DFT results

[r2SCAN] Pt2AuZn (P4/mmm): states at the Fermi level = 0.35 per eV per atom
[r2SCAN] tetragonal LaPdCuP₂ (I4̄m2): colour CIELAB (L*) = 74, colour CIELAB (a*) = -2, colour CIELAB (b*) = -1, colour CIELAB (C*) = 3